ZrNb2CN2 in P-3m1 / DFT-r2SCAN / unit-cell volume: 68.19 Å³ / number of atoms in the cell: 6
BaCu3In in I4mm / PET-MAD-S 1.6 (machine-learned potential) / volume of the unit cell (10 atoms): 213.3 Å³ / volume per atom: 21.33 Å³
ScPo in P63/mmc / DFT-HSE06 / unit-cell volume: 111.3 Å³ / number of formula units Z: 2
NbMo2Te6 in C2/m / rVV10 / cell volume (18 atoms): 490.6 Å³
La2Os2S in P63/mmc / r2SCAN+rVV10 / volume of the unit cell: 247.1 Å³ / number of atoms in the cell: 10 / volume per atom: 24.71 Å³
AgZn2InTe4 in I-42m / DFT-r2SCAN / conventional cell volume (Z = 2): 499.5 Å³ / volume per atom: 31.22 Å³
BaRuPF in P4/nmm / PET-MAD-S 1.6 (machine-learned potential) / unit-cell volume: 156.5 Å³ / number of formula units Z: 2
anatase-type SnO2 in I41/amd / PET-OMat-S (machine-learned potential) / cell volume V (Z = 4): 170.4 Å³
Al in I4/mmm / DFT (LDA) / volume of the unit cell (2 atoms): 31.66 Å³
Li3LaSb2 in P-3m1 / DFT-r2SCAN / volume of the unit cell (6 atoms): 139.3 Å³
FeBO3 in P21/c / r2SCAN+U / unit cell volume: 219.0 Å³ / number of formula units Z: 4
wurtz-stannite AgCd2GaSe4 / DFT-r2SCAN / cell volume (Z = 2): 430.0 Å³
TaMoC2 in P4/mmm / MS-B86bl / conventional cell volume (4 atoms): 42.88 Å³ / volume per atom: 10.72 Å³
CH3PCl3 in Cm / r2SCAN+D4 / unit-cell volume (Z = 4): 672.6 Å³
Sc6TeSe5 in C2/m / DFT-r2SCAN / unit cell volume (24 atoms): 509.5 Å³
BaCaPd4Si4 in P4/nmm / DFT-r2SCAN / cell volume (20 atoms): 382.8 Å³ / volume per atom: 19.14 Å³
wurtzite CdS in P63mc / vdW-DF-cx / unit-cell volume (Z = 2): 101.1 Å³ / volume per atom: 25.28 Å³
In2AlGaO6 in R3 / DFT-PBEsol / cell volume V (hexagonal axes): 319.4 Å³ / number of formula units Z: 3
Ga2TeF4 in P21/c / DFT-r2SCAN / conventional cell volume (Z = 4): 507.6 Å³
KNbS3 in Amm2 / DFT-r2SCAN (remark: doubtful: it relaxed to a cell whose proportions differ from the given one's by over 8%) / cell volume V (10 atoms): 248.9 Å³ / volume per atom: 24.89 Å³
TiBrClI in P21/m / rev-vdW-DF2 / volume of the conventional unit cell: 233.0 Å³ / number of formula units Z: 2
WMo2O6 in P42nm / r2SCAN+U / unit-cell volume: 210.1 Å³ / number of atoms in the cell: 18
LaY3O4F4 in I4mm / SevenNet-l3i5+D3(BJ) (machine-learned potential) / cell volume: 340.5 Å³ / number of formula units Z: 2 / volume per atom: 14.19 Å³
MgHgPbSiP4 in I-4 / DFT-HSE06 / cell volume V: 377.2 Å³ / number of formula units Z: 2
Li2MnGe in I4/mmm / DFT-r2SCAN / unit cell volume: 119.0 Å³ / number of formula units Z: 2
Lu2ScAlO6 in I4/m / DFT-r2SCAN / conventional cell volume (Z = 2): 219.2 Å³
TaPtAs2I2 in Pm / DFT (LDA) / volume of the unit cell: 146.2 Å³ / number of atoms in the cell: 6
Al4SiO4 in Cmc21 / DFT-PBEsol / unit cell volume: 561.8 Å³ / number of formula units Z: 4
manganosite (MnO) / DFT-HSE06 / cell volume (8 atoms): 86.80 Å³ / volume per atom: 10.85 Å³
NaUO3 in Pm-3m / PET-OMat-S (machine-learned potential) / volume of the conventional unit cell: 78.87 Å³ / number of atoms in the cell: 5 / volume per atom: 15.77 Å³
Mo3Si3C5 in Cm / PET-OMat-S (machine-learned potential) / unit cell volume: 230.8 Å³ / number of formula units Z: 2
CrF3 in R-3c / r2SCAN+rVV10 / conventional cell volume (hexagonal axes): 270.7 Å³ / number of atoms in the cell: 24